Computed values

Q: What does RPBE give for the (110) surface of Co2MnSn in Fm-3m?
A: The H adsorption energy (RPBE) is -0.691 eV.

Q: What does RPBE give for a (110) slab of aluminum arsenide?
A: The H adsorption energy (RPBE) is 0.80 eV, the OH adsorption energy (RPBE) is -0.20 eV and the DFT-RPBE adsorption energy of atomic hydrogen minus that of OH is 1.00 eV.

Q: What does RPBE give for a (0001) slab of trigonal intermetallic CoNiSn3 in P3m1?
A: The H adsorption energy (RPBE) is -0.15 eV.